Simulation summary

Ti2WNi in Fm-3m, neutral Ni-on-W antisite, 32-atom cell, from the pure elements / HSE06 (remark: doubtful: it includes the strain energy of another functional's geometry) / formation energy E_f -0.80 eV
ordered Hf0.75Zr0.25S0.5Se1.5, neutral Se vacancy (VSe) (site 6 of 6) in a sheet, pure-element reservoirs, 36-atom supercell / MACE-MPA-0+D3(BJ) (machine-learned potential) / formation energy E_f 2.73 eV
AgBGeO4 in I-4, neutral Ag vacancy (VAg), pure-element reservoirs, 28-atom supercell / SevenNet-l3i5 (machine-learned potential) / formation energy E_f 0.30 eV
HfNbN2 in Pbcm, neutral N vacancy (VN) (next to 4 Hf and 2 Nb), pure-element reservoirs, 32-atom supercell / N12 (remark: doubtful: it includes the strain energy of another functional's geometry) / formation energy E_f 2.91 eV
Pr3Pd6Sb5 in Pmmn, neutral Pr vacancy, site 2a at 0.25 0.25 0.24, Pr-rich / r2SCAN / formation energy E_f 4.04 eV
CaY2Te3 in P-3m1, neutral interstitial Y (Y_i), pure-element reservoirs, 24-atom supercell / r2SCAN / formation energy E_f 4.53 eV
Mg5Sn2 in C2/c, neutral Mg-on-Sn antisite (MgSn), supercell of 28 atoms, under magnesium-rich conditions / LDA (remark: doubtful: it includes the strain energy of another functional's geometry) / formation energy E_f 0.24 eV
Hf4TaSe10 in P-3m1, neutral Se vacancy (VSe) (site 2 of 5), pure-element reservoirs, 45-atom supercell / r2SCAN+D3(BJ)-ATM (remark: doubtful: it includes the strain energy of another functional's geometry) / formation energy E_f 4.09 eV